DFT results

Compound & Space group & Functional & Average atomic basin volume of cesium from Bader analysis [Å3] & Average atomic basin volume of rhenium from Bader analysis [Å3] & Average atomic basin volume of chlorine from Bader analysis [Å3] \\
\hline
Cs3ReCl8 & P6_3mc & r2SCAN+rVV10 & 37.9 & 12.6 & 31.6 \\